First-principles data

r²SCAN gives Au4PtPd4 [No. 139] (remark: metallic, and in good metals electrons carry most of the heat) a K/μ of 3.86, a P-wave velocity V_P of 3.87 km/s, a transverse sound velocity of 1.70 km/s, an average acoustic velocity of 1.92 km/s, a Debye temperature of 226 K and a lower limit of lattice thermal conductivity of 0.63 W m⁻¹ K⁻¹. r²SCAN predicts that the (100) surface of Pd16S7 [I-43m] (ending in 3 S over 2 Pd) has an electron work function of 5.68 eV.